{"formula": "Ag4Ba2GaSn3", "sg": "P-4m2, #115", "xc": "r²SCAN", "states at Fermi level with spin-orbit coupling [per eV per atom]": 0.47}
{"formula": "Ba2CoIr3O12", "sg": "C2/m, #12", "xc": "r2SCAN+U", "states at Fermi level with spin-orbit coupling [per eV per atom]": 0.40}